{"formula": "cubic iron monogermanide", "xc": "r²SCAN", "mean linear thermal expansion at 300 K [ppm/K]": 18.6, "fully quasi harmonic thermal expansion at 300 K [ppm/K]": 20.0, "electrons part of thermal expansion [ppm/K]": 0.1, "mean Gruneisen parameter at 300 K": 1.95, "thermal pressure at 300 K [MPa/K]": 5.8, "zero point swelling [% of volume]": 0.74}
{"formula": "orthorhombic Rb2NbI2Cl4", "sg": "#69", "xc": "r²SCAN+rVV10", "theoretical least direct gap [eV]": 0.39, "theoretical band gap with spin-orbit coupling [eV]": 0.37}